Simulation summary

r2SCAN with HSE06 band edges predicts that Li incorporated on the Ca sublattice (Li<sub>Ca</sub>) in burpalite (Na<sub>2</sub>CaZrSi<sub>2</sub>O<sub>7</sub>F<sub>2</sub>) (remark: further charges may be stable) has a transition level above valence band (0/-1) of 2.08 eV and a transition level below conduction band (0/-1) of 4.65 eV.

HSE06 predicts that Ba<sub>7</sub>Mn<sub>8</sub>V<sub>2</sub>O<sub>10</sub>F<sub>23</sub> (space group Cmmm) has a sizes of the largest moments within atomic spheres (Mn) of 4.27 μB.

r²SCAN gives hexagonal CdTe (remark: signs depend on the cell's orientation) a second-harmonic coefficient (d33) of 70.7 pm/V and a second-harmonic coefficient (d31) of -28.9 pm/V.

optB86b-vdW gives Y<sub>5</sub>Si<sub>3</sub> (space group P6<sub>3</sub>/mcm) a formation energy of -0.8 eV/atom.